Computed values

We ran MACE-MPA-0 (machine-learned potential) on the Ta-Co-In compound TaCo$_{2}$In (No. 225) and found that its volume of the unit cell is 231.8 Å³ and its number of atoms in the cell is 16. When PbGe$_{12}$Si$_{3}$ (No. 156) is calculated with SCAN, the conventional cell volume (Z = 1) is 371.9 Å³. We ran r2SCAN+rVV10 on W2STeSe2 (Cm) and found that its volume of the conventional unit cell (24 atoms) is 509.5 Å³ and its volume per atom is 21.23 Å³. We ran DFT (PBE) on AlB$_{5}$N$_{6}$ (No. 156) and found that its conventional cell volume is 80.56 Å³ and its number of atoms in the cell is 12. When the Ni-Au compound Ni$_{5}$Au (No. 123) is calculated with HSE06 hybrid DFT (remark: doubtful), the unit cell volume (Z = 1) is 74.70 Å³. We ran r2SCAN+D4 on GeBrF (Aem2) and found that its unit cell volume is 278.3 Å³ and its number of formula units Z is 4. When SnPt3O8 (C2/m) is calculated with DFT-LDA, the volume of the conventional unit cell is 258.0 Å³, the number of formula units Z is 2 and the volume per atom is 10.75 Å³. When Mg$_{3}$ZnPb$_{2}$S$_{4}$Se$_{2}$ (No. 1) is calculated with PET-OMAD-S (machine-learned potential), the conventional cell volume is 311.3 Å³ and the number of atoms in the cell is 12. When AlGaP$_{2}$ (aluminum gallium phosphide) (No. 115) is calculated with PET-OMAD-S (machine-learned potential), the cell volume is 81.18 Å³ and the number of formula units Z is 1. We ran DFT-LDA on greenockite (cadmium(II) sulfide) and found that its unit-cell volume (4 atoms) is 97.72 Å³ and its volume per atom is 24.43 Å³. When the Ti-Pd-Pt compound TiPd$_{4}$Pt$_{3}$ (No. 71) is calculated with r2SCAN meta-GGA, the cell volume V (16 atoms) is 239.8 Å³ and the volume per atom is 14.99 Å³. When Cu$_{4}$Ti$_{3}$O$_{8}$ (copper titanium oxide) (No. 166) is calculated with r2SCAN meta-GGA, the unit cell volume (hexagonal axes) is 528.3 Å³, the number of formula units Z is 3 and the volume per atom is 11.74 Å³. When the Co-Ni-Al compound CoNiAl$_{4}$ (No. 166) is calculated with EAM (force field), the cell volume V (hexagonal axes) is 303.7 Å³, the number of formula units Z is 3 and the volume per atom is 16.87 Å³. We ran DFT (PBEsol) on Sn$_{6}$S$_{2}$PoTe$_{3}$ (No. 12) and found that its cell volume is 691.8 Å³ and its number of formula units Z is 2. When BaO2 (Cmcm) is calculated with DFT (PBEsol), the cell volume (Z = 4) is 246.9 Å³. We ran r2SCAN meta-GGA on La$_{2}$PdZn$_{3}$Ge$_{4}$ (lanthanum palladium zinc germanide) (No. 115) and found that its unit-cell volume (10 atoms) is 196.0 Å³ and its volume per atom is 19.60 Å³. When Li$_{7}$Cr$_{2}$O$_{6}$F$_{3}$ (No. 12) is calculated with r2SCAN+U, the cell volume V (Z = 4) is 594.0 Å³. We ran PET-MAD-S 1.6+D3(BJ) (machine-learned potential) on zinc-blende ZnS (F-43m) and found that its volume of the unit cell (Z = 4) is 154.2 Å³. We ran DFT (PBE) on ThAs2O7 (P63/mmc) and found that its unit cell volume (20 atoms) is 448.2 Å³. We ran DFT (PBE) on inverse Heusler Mn$_{2}$CoSi (No. 216) and found that its unit-cell volume is 177.4 Å³ and its number of atoms in the cell is 16. When HfZrB4 (Pmmm) is calculated with mBEEF, the unit cell volume is 59.50 Å³, the number of formula units Z is 1 and the volume per atom is 9.917 Å³. We ran DFT (PBE) on Sr$_{2}$BiTaO$_{6}$ (strontium bismuth tantalum oxide) (No. 87) and found that its volume of the conventional unit cell is 302.4 Å³, its number of atoms in the cell is 20 and its volume per atom is 15.12 Å³. When Au2CdSiS2Se2 (Fmm2) is calculated with BLYP+D3, the unit cell volume is 763.4 Å³ and the number of atoms in the cell is 32. When the Au-Bi compound Au$_{2}$Bi (No. 227) is calculated with DFT (PBEsol), the volume of the conventional unit cell (24 atoms) is 500.7 Å³.